Simulation summary

formula & symmetry & method & result \\
\hline
ScCe$_2$LiS$_5$ & Cmc2$_1$ & r2SCAN & hole mass along the a-axis 14 m₀; hole effective mass along the c axis 27 m₀ \\
FeNa$_4$SbO$_6$ & C2 & HSE06 & calculated band gap 3.72 eV \\
Cs$_4$Sr$_4$As$_3$O$_{12}$B & R3 & r2SCAN & calculated band gap 4.30 eV \\
SmNiSb2 & P4/nmm & r2SCAN & ratio of absorption cross-section to particle volume for a small sphere suspended in water at wavelengths of 400 to 700 nm 18 μm²/μm³; ratio of absorption cross-section to particle volume for a small sphere suspended in water at wavelengths of 700 to 1350 nm 6.1 μm²/μm³ \\